DFT results

SCAN gives ordered WTe0.5Se1.5 in P3m1 (remark: doubtful: it includes the strain energy of another functional's geometry) an enthalpy of mixing ΔH_mix from the P63/mmc end members WTe2 and WSe2 of 21.40 meV/atom.